* Tl₂In₃Re₅O₂₀ (space group C2/c): r2SCAN meta-GGA conventional cell volume (Z = 4) 2138 Å³